With rVV10, we obtain for NbSn2Te6 (space group C2/m, monoclinic) an average Sn-site bond length (6 nearest neighbors) of 3.070 Å.